formula; space group; theory; Cs–neighbour distance averaged over the 5 closest atoms [Å]
CsFr3H4Pt2; Amm2; DFT-r2SCAN; 3.199